Calculated properties

Task: estimate the GGA-PBEsol result for NpTe (#225).
Answer: unit cell volume (8 atoms) 224.9 Å³

Q: What does r2SCAN meta-GGA give for Li4Sc3GaS8 (#166)?
A: The volume of the conventional unit cell (hexagonal axes) is 844.8 Å³ and the number of atoms in the cell is 48.

Task: estimate the optB86b-vdW result for Na4PdS3 (#71).
Answer: volume of the unit cell 325.1 Å³ and number of formula units Z 2

Task: estimate the MACE-MPA-0 (machine-learned potential) result for SnSi3 (#156).
Answer: unit cell volume 95.82 Å³ and number of atoms in the cell 4

Task: estimate the r2SCAN meta-GGA result for RbAu3Se2 (#164).
Answer: unit cell volume (Z = 1) 178.1 Å³

Q: What does GGA-PBEsol give for ScTaO4 (P-4m2)?
A: The cell volume V (Z = 1) is 62.54 Å³.

Q: What does MEAM (force field) give for FeCoNi2 (Pmm2)?
A: The unit cell volume (12 atoms) is 134.8 Å³.

Task: estimate the PBEsol+D3(BJ) result for Pb3C2Ge (#156).
Answer: unit cell volume (Z = 1) 133.1 Å³ and volume per atom 22.18 Å³

Q: What does r2SCAN meta-GGA give for In3B7N10 (P-6)?
A: The conventional cell volume (60 atoms) is 700.8 Å³.

Task: estimate the PET-MAD-S 1.6 (machine-learned potential) result for CsKCd2P2 (#164).
Answer: conventional cell volume (6 atoms) 180.9 Å³

Task: estimate the r2SCAN meta-GGA result for Ti3H2 (#71).
Answer: unit-cell volume (Z = 2) 114.3 Å³ and volume per atom 11.43 Å³

Q: What does GGA-PBEsol give for zinc-blende CdSe (F-43m)?
A: The volume of the unit cell is 225.9 Å³ and the number of formula units Z is 4.